First-principles data

Hf(CN2)2 [Pn-3m, No. 224] / DFT-PBE / magnetic moment: 0.00 μB/formula unit